Crystal, Space group, System, Functional, Result
monoclinic Ru3Ba2O10, "C2/m, No. 12", -, r2SCAN, dNN(Ru–O) 1.77 Å; dNN(Ba–O) 2.67 Å
double perovskite FeCoLa2O6, "R-3, No. 148", "(11-20) face, top layer 2 O, then O", r2SCAN+U, "shift of the outer O atoms toward the vacuum, relative to the slab midplane -0.23 Å"
orthorhombic ZnMgSe2, "Pnma, No. 62", -, r2SCAN+rVV10 shifted to the HSE06 gap, "E_onset (direct absorption, α = 1/μm) 3.23 eV; calculated optical absorption onset relative to Eg 0.10 eV; E_onset (direct absorption, α = 10/μm) 4.04 eV; direct optical absorption coefficient α at λ = 589 nm 0.00 per μm; photovoltaic efficiency limit of a 0.5 μm film from direct optical transitions 2.6 %"
orthorhombic NiLi5O4, "Aea2, No. 41", -, r2SCAN+U, calculated smallest direct gap 1.87 eV